Calculated properties

r2SCAN meta-GGA gives rhombohedral Zr7PS12 [R-3, #148] a unit cell volume (hexagonal axes) of 1377 Å³ and a number of formula units Z of 3.
SevenNet-l3i5 (machine-learned potential) predicts that tetragonal Hf3VFe4 [P4/mmm, #123] has a unit-cell volume of 116.8 Å³ and a number of atoms in the cell of 8.